Calculated properties

- chalcopyrite Ga0.5Al0.5N: r2SCAN energy above hull 14 meV/atom, cohesive energy 5.13 eV/atom, density 4.75 g/cm³